Calculated properties

AlGaZnTe$_4$ (I$\bar{4}$) by r2SCAN => net magnetic moment 0.00 μB per formula unit
RuCeBa$_2$O$_6$ (Fm$\bar{3}$m) by HSE06 (remark: other calculations of this phase find no net moment) => net magnetic moment 2.0 μB per formula unit